Calculated properties

With r2SCAN meta-GGA, we obtain for CuTi<sub>3</sub>N [Cmcm] a quadrupole coupling size (N) of 0.128 MHz and a highest NQR line (N) of 0.123 MHz. Calculations on InCo<sub>2</sub>La<sub>5</sub> [Immm] with r2SCAN meta-GGA yield a quadrupole coupling size (In) of 201 MHz and a highest NQR line (In) of 32.3 MHz. Calculations on CuRb<sub>2</sub>BrF<sub>6</sub> [I4/mmm] with r2SCAN meta-GGA yield a quadrupole coupling size (Cu) of 118 MHz, a highest NQR line (Cu) of 59.1 MHz, a field gradient Vzz (Br) of 143 ×10²¹ V/m², a field gradient's asymmetry (Br) of 0.00, a quadrupole coupling size (Br) of 1068 MHz and a highest NQR line (Br) of 534 MHz. With r2SCAN+rVV10, we obtain for C<sub>12</sub>H<sub>10</sub>Cl<sub>3</sub>NO<sub>3</sub>S [P2<sub>1</sub>/m] a quadrupole coupling size (S) of 2.39 MHz and a highest NQR line (S) of 1.20 MHz. Calculations on Ga<sub>4</sub>Pd<sub>3</sub>Ba<sub>2</sub>Ge [P-4m2] with r2SCAN meta-GGA yield a quadrupole coupling size (Ge) of 53.7 MHz and a highest NQR line (Ge) of 8.95 MHz. Calculations on SrMgAu [Pnma] with r2SCAN meta-GGA yield a quadrupole coupling size (Mg) of 1.78 MHz and a highest NQR line (Mg) of 0.527 MHz. With r2SCAN+rVV10, we obtain for ZnFr<sub>4</sub>As<sub>2</sub> [R-3m] a quadrupole coupling size (As) of 39.7 MHz and a highest NQR line (As) of 19.9 MHz. Calculations on NaLiPdF5 [C2/c] with r2SCAN meta-GGA yield a quadrupole coupling size (Li) of 0.058 MHz and a highest NQR line (Li) of 0.029 MHz. With r2SCAN+rVV10, we obtain for In<sub>2</sub>CaTe<sub>4</sub> [I422] a quadrupole coupling size (In) of 35.2 MHz, a highest NQR line (In) of 5.82 MHz, a field gradient Vzz (Te) of -33.9 ×10²¹ V/m² and a field gradient's asymmetry (Te) of 0.21. Calculations on ZnCo<sub>4</sub>Ge<sub>2</sub> [R-3m] with r2SCAN meta-GGA yield a quadrupole coupling size (Ge) of 6.24 MHz and a highest NQR line (Ge) of 1.03 MHz. Calculations on InAg<sub>2</sub>MgBa [I-4m2] with r2SCAN meta-GGA yield a quadrupole coupling size (Mg) of 1.69 MHz, a highest NQR line (Mg) of 0.507 MHz, a field gradient Vzz (Ag) of 7.37 ×10²¹ V/m², a field gradient's asymmetry (Ag) of 0.43, a field gradient Vzz (In) of -5.45 ×10²¹ V/m² and a field gradient's asymmetry (In) of 0.00. With r2SCAN meta-GGA, we obtain for Mn<sub>6</sub>HfSi<sub>6</sub> [P6/mmm] a quadrupole coupling size (Mn) of 49.5 MHz and a highest NQR line (Mn) of 14.5 MHz. Calculations on IrRhNiNb [Pmmm] with r2SCAN meta-GGA yield a quadrupole coupling size (Ni) of 1.90 MHz, a highest NQR line (Ni) of 0.994 MHz, a field gradient Vzz (Rh) of 5.88 ×10²¹ V/m² and a field gradient's asymmetry (Rh) of 0.35. With r2SCAN+U, we obtain for NaIn2MoF8 [C2/m] a quadrupole coupling size (In) of 377 MHz, a highest NQR line (In) of 62.8 MHz, a field gradient Vzz (Mo) of -2.90 ×10²¹ V/m², a field gradient's asymmetry (Mo) of 0.35, a quadrupole coupling size (Mo) of 1.54 MHz and a highest NQR line (Mo) of 0.453 MHz. Calculations on NpGdO<sub>4</sub> [P4/mmm] with r2SCAN+U yield a quadrupole coupling size (O) of 1.43 MHz and a highest NQR line (O) of 0.411 MHz. Calculations on Lu<sub>2</sub>Ge<sub>2</sub>O<sub>7</sub> (lutetium pyrogermanate) [P4<sub>1</sub>2<sub>1</sub>2] with r2SCAN meta-GGA yield a quadrupole coupling size (Ge) of 39.0 MHz and a highest NQR line (Ge) of 6.39 MHz. With r2SCAN+rVV10, we obtain for Os3H2C8O8S2 [C2/c] a quadrupole coupling size (S) of 9.18 MHz and a highest NQR line (S) of 4.89 MHz. With r2SCAN+rVV10, we obtain for SbAsO4 [P21/m] a quadrupole coupling size (As) of 43.5 MHz and a highest NQR line (As) of 22.2 MHz. Calculations on LiCaCu2Cl6 [P-1] with r2SCAN+U yield a quadrupole coupling size (Ca) of 0.897 MHz and a highest NQR line (Ca) of 0.190 MHz. With r2SCAN meta-GGA, we obtain for Cu<sub>3</sub>NiSr<sub>2</sub>As<sub>4</sub> [P-4m2] a quadrupole coupling size (Ni) of 3.15 MHz and a highest NQR line (Ni) of 1.58 MHz. Calculations on RbK2AgF4 [Cmcm] with r2SCAN meta-GGA yield a quadrupole coupling size (K) of 2.43 MHz, a highest NQR line (K) of 1.22 MHz, a field gradient Vzz (Ag) of -3.88 ×10²¹ V/m² and a field gradient's asymmetry (Ag) of 0.53. With r2SCAN meta-GGA, we obtain for Hf3Zr3TaN8 [R-3m] a quadrupole coupling size (Zr) of 5.87 MHz, a highest NQR line (Zr) of 1.57 MHz, a field gradient Vzz (Ta) of 2.50 ×10²¹ V/m², a field gradient's asymmetry (Ta) of 0.00, a quadrupole coupling size (Ta) of 192 MHz and a highest NQR line (Ta) of 41.1 MHz. Calculations on Ca2NF [R-3m] with r2SCAN meta-GGA yield a quadrupole coupling size (N) of 0.740 MHz, a highest NQR line (N) of 0.555 MHz, a field gradient Vzz (F) of -1.30 ×10²¹ V/m² and a field gradient's asymmetry (F) of 0.00. Calculations on PdBaAs [P-6m2] with r2SCAN+rVV10 yield a quadrupole coupling size (As) of 96.6 MHz and a highest NQR line (As) of 48.3 MHz. With r2SCAN meta-GGA, we obtain for PtNiMn<sub>2</sub>N [P4/mmm] a quadrupole coupling size (Ni) of 7.33 MHz, a highest NQR line (Ni) of 3.66 MHz, a field gradient Vzz (N) of 1.79 ×10²¹ V/m², a field gradient's asymmetry (N) of 0.00, a quadrupole coupling size (N) of 0.883 MHz and a highest NQR line (N) of 0.662 MHz. With r2SCAN meta-GGA, we obtain for HfZrO [P21/c] a quadrupole coupling size (Zr) of 14.3 MHz, a highest NQR line (Zr) of 4.00 MHz, a field gradient Vzz (O) of 1.08 ×10²¹ V/m², a field gradient's asymmetry (O) of 0.83, a quadrupole coupling size (O) of 0.667 MHz and a highest NQR line (O) of 0.181 MHz. Calculations on MnSr<sub>2</sub>Br<sub>6</sub> [P2<sub>1</sub>/c] with r2SCAN+U+rVV10 yield a quadrupole coupling size (Mn) of 14.6 MHz and a highest NQR line (Mn) of 3.87 MHz. With r2SCAN+U, we obtain for CoMgSi<sub>2</sub>O<sub>6</sub> [C2/c] a quadrupole coupling size (Co) of 111 MHz, a highest NQR line (Co) of 23.8 MHz, a field gradient Vzz (Si) of -4.09 ×10²¹ V/m² and a field gradient's asymmetry (Si) of 0.37. With r2SCAN meta-GGA, we obtain for MgMnCu4In2 [P4/mmm] a quadrupole coupling size (Mn) of 3.08 MHz, a highest NQR line (Mn) of 0.923 MHz, a field gradient Vzz (Cu) of 0.66 ×10²¹ V/m², a field gradient's asymmetry (Cu) of 0.65, a quadrupole coupling size (Cu) of 3.53 MHz and a highest NQR line (Cu) of 1.88 MHz. Calculations on Cs2(OH)F [P21/m] with r2SCAN meta-GGA yield a quadrupole coupling size (H) of 0.338 MHz, a highest NQR line (H) of 0.255 MHz, a field gradient Vzz (F) of 0.51 ×10²¹ V/m² and a field gradient's asymmetry (F) of 0.22. With r2SCAN+rVV10, we obtain for CaMnTe2 [P-3m1] a quadrupole coupling size (Mn) of 2.47 MHz, a highest NQR line (Mn) of 0.739 MHz, a field gradient Vzz (Te) of -0.49 ×10²¹ V/m² and a field gradient's asymmetry (Te) of 0.92. With r2SCAN+rVV10, we obtain for K<sub>3</sub>Rb<sub>3</sub>Se<sub>4</sub>S<sub>2</sub> [P-62m] a quadrupole coupling size (S) of 47.9 MHz and a highest NQR line (S) of 24.0 MHz.